Q: What does r²SCAN give for half-Heusler ZrNiGe in F-43m, no. 216?
A: The shear modulus is 88 GPa and the Young's modulus is 221 GPa.

Task: estimate the r²SCAN result for B4 Fe1 Mn2 in Immm, no. 71.
Answer: shear modulus 155 GPa and Young's modulus 370 GPa

Q: What does r²SCAN give for CsCl-type VMn?
A: The shear modulus is 83 GPa and the Young's modulus is 189 GPa.

Q: What does r2SCAN+rVV10 give for PbPdO2 (lead palladium oxide) in Imma, no. 74?
A: The shear modulus is 20 GPa and the Young's modulus is 56 GPa.

Task: estimate the r²SCAN result for Hf1 Nb1 Si1 in P4/nmm, no. 129.
Answer: shear modulus 52.1 GPa, Young's modulus 141 GPa, Poisson ratio 0.36, density 9.35 g/cm³, hydrostatic bulk modulus 166 GPa and universal anisotropy index 62

Task: estimate the r²SCAN result for Au2 Cu3 in C2/m, no. 12.
Answer: shear modulus 33.5 GPa, Young's modulus 94.0 GPa, Poisson ratio 0.40, density 13.8 g/cm³, hydrostatic bulk modulus 157 GPa and universal anisotropy index 2.0

Task: estimate the r2SCAN+U result for Ba1 Mn2 O3 in Immm, no. 71.
Answer: shear modulus 51.1 GPa, Young's modulus 133 GPa, Poisson ratio 0.30, density 5.75 g/cm³, hydrostatic bulk modulus 111 GPa and universal anisotropy index 0.35

Q: What does r2SCAN+U give for Ba2Ce(CO3)3F in P21/m?
A: The shear modulus is 33.3 GPa, the Young's modulus is 86.4 GPa, the Poisson ratio is 0.30, the density is 4.71 g/cm³, the hydrostatic bulk modulus is 70.7 GPa and the universal anisotropy index is 0.56.
Experimentally, it has a density of 4.7 g/cm³ (kukharenkoite-(Ce)).

Q: What does r²SCAN give for Gd2 O6 Ru1 in C2/c, no. 15?
A: The shear modulus is 51.0 GPa, the Young's modulus is 135 GPa, the Poisson ratio is 0.32, the density is 7.18 g/cm³, the hydrostatic bulk modulus is 125 GPa and the universal anisotropy index is 0.51.

Q: What does r²SCAN give for Ga1 Pt1 Yb1 in Pnma, no. 62?
A: The shear modulus is 30.4 GPa, the Young's modulus is 83.4 GPa, the Poisson ratio is 0.37, the density is 12.6 g/cm³, the hydrostatic bulk modulus is 105 GPa and the universal anisotropy index is 0.64.

Q: What does r2SCAN+U give for MnSb2O6 (manganese antimonate) in P321, no. 150?
A: The shear modulus is 71.2 GPa, the Young's modulus is 186 GPa, the Poisson ratio is 0.31, the density is 6.13 g/cm³, the hydrostatic bulk modulus is 156 GPa and the universal anisotropy index is 0.17.

Task: estimate the r²SCAN result for As1 Ca1 N1 in P2_1/m, no. 11.
Answer: shear modulus 36.6 GPa, Young's modulus 92.9 GPa, Poisson ratio 0.27, density 3.89 g/cm³, hydrostatic bulk modulus 65.8 GPa and universal anisotropy index 0.34

Q: What does r2SCAN+U give for Cu1 O2 Rb1 in Cmcm, no. 63?
A: The shear modulus is 16 GPa and the Young's modulus is 42 GPa.

Task: estimate the r²SCAN result for Ti2NbPt in Ama2.
Answer: shear modulus 89.3 GPa, Young's modulus 230 GPa, Poisson ratio 0.29, density 9.75 g/cm³ and hydrostatic bulk modulus 181 GPa

Task: estimate the r²SCAN result for Na2CuV2O4F6·2H2O in P21/c.
Answer: shear modulus 26.7 GPa, Young's modulus 67.7 GPa, Poisson ratio 0.27, density 3.25 g/cm³, hydrostatic bulk modulus 46.9 GPa and universal anisotropy index 0.69

Task: estimate the r²SCAN result for Mn1 Se8 Ti4 in C2/m, no. 12.
Answer: shear modulus 33.3 GPa, Young's modulus 80.4 GPa, Poisson ratio 0.21, density 5.21 g/cm³, hydrostatic bulk modulus 43.8 GPa and universal anisotropy index 0.63

Q: What does r²SCAN give for MgCu5Zn2 in P4/mmm?
A: The shear modulus is 32.0 GPa, the Young's modulus is 88.2 GPa, the Poisson ratio is 0.38, the density is 7.71 g/cm³, the hydrostatic bulk modulus is 119 GPa and the universal anisotropy index is 36.

Task: estimate the r²SCAN result for Ag2 Ba1 Ga2 in I4/mmm, no. 139.
Answer: shear modulus 21.1 GPa, Young's modulus 56.3 GPa, Poisson ratio 0.33, density 6.98 g/cm³, hydrostatic bulk modulus 56.1 GPa and universal anisotropy index 0.98

Task: estimate the r²SCAN result for Ga2 La1 Rh1 Si1 in Imm2, no. 44.
Answer: shear modulus 41.1 GPa, Young's modulus 110 GPa, Poisson ratio 0.33, density 7.31 g/cm³, hydrostatic bulk modulus 109 GPa and universal anisotropy index 0.12

Q: What does r²SCAN give for Al1 Cu1 Mg2 Se4 in I-42m, no. 121?
A: The shear modulus is 22 GPa and the Young's modulus is 59 GPa.

Q: What does r2SCAN+rVV10 give for C6H14CuN4O12 in P-1?
A: The shear modulus is 11.7 GPa, the Young's modulus is 30.3 GPa, the Poisson ratio is 0.30, the density is 2.08 g/cm³, the hydrostatic bulk modulus is 16.4 GPa and the universal anisotropy index is 6.6.

Task: estimate the r2SCAN+U result for Ag2 Al1 Co1 F7 in P-1, no. 2.
Answer: shear modulus 28.0 GPa, Young's modulus 75.1 GPa, Poisson ratio 0.34, density 5.19 g/cm³, hydrostatic bulk modulus 78.2 GPa and universal anisotropy index 0.28

Q: What does r²SCAN give for perovskite strontium hafnium sulfide in Pnma, no. 62?
A: The shear modulus is 43 GPa and the Young's modulus is 110 GPa.

Task: estimate the r²SCAN result for Mn2 Pd9 Sn1 in P4/mmm, no. 123.
Answer: shear modulus 53.5 GPa, Young's modulus 145 GPa, Poisson ratio 0.35, density 10.8 g/cm³, hydrostatic bulk modulus 163 GPa and universal anisotropy index 1.2